LaP6N12H4 (space group Aem2)
functional: HSE06
computed least direct gap: 1.39 eV

MnBaO2At (space group Cmcm)
functional: HSE06
computed least direct gap: 3.22 eV
computed band gap with spin-orbit coupling: 2.45 eV

zinc titanium nitride (space group R-3m)
functional: HSE06
computed least direct gap: 2.30 eV

UNa2GeSe4 (space group P2/m)
functional: HSE06
computed least direct gap: 1.82 eV